DFT results

intermetallic LaRhAg in No. 63 by DFT (r2SCAN) → atomic volume 22 Å³ per atom
ordered Cd$_{0.25}$Hg$_{0.75}$S$_{0.25}$Se$_{0.25}$Te$_{0.5}$ in No. 8 by PBE0 → theoretical bandgap 0.8 eV
hexagonal Al$_{4}$SiC$_{4}$ by hybrid DFT (HSE06) → formation energy per atom -0.1 eV/atom
Ti3Ir2In3 in P-62m by DFT (r2SCAN) → crystal density 10.25 g/cm^3, ΔE vs. competing phases -26 meV/atom, atomisation energy per atom 5.04 eV/atom, DOS at the Fermi level 0.28 per eV per atom
potassium titanium sulfide (K$_{4}$Ti$_{3}$S$_{14}$) in No. 15, (1 1 -1) slab, terminated by K over S, from the bulk band edges by DFT (r2SCAN) → surface ionization potential (IP) 3.9 eV
cadmium zinc telluride (CdZn$_{2}$Te$_{3}$) in No. 9, Zn-on-Cd antisite defect (ZnCd), growth conditions giving the lowest defect formation energy by r2SCAN+rVV10 with HSE06 band edges → formation energy for E$_{F}$ in the middle of the band gap 0.03 eV
francium lutetium selenide (FrLuSe$_{2}$) in No. 166, biaxial ε$_{∥}$ = +0.8%, (10-10) plane by SCAN+rVV10 → atomic volume 32 Å³ per atom
half-Heusler TiPdGe, biaxial ε$_{∥}$ = +1.5%, (110) plane by PBEsol on HSE06 bands + spin-orbit coupling → isotropically averaged electron mobility μ$_{e}$ at 300 K 96.67 cm²/Vs, electron mobility at 300 K averaged over directions in the strained plane 101.7 cm²/Vs, cross-plane electron mobility (normal to the strained plane, 300 K) 86.72 cm²/Vs, hole mobility at 300 K averaged over x, y and z 115.7 cm²/Vs, average hole drift mobility in the plane of strain at 300 K 74.97 cm²/Vs, hole mobility μ$_{⊥}$ at 300 K (perpendicular to the strain plane) 197.1 cm²/Vs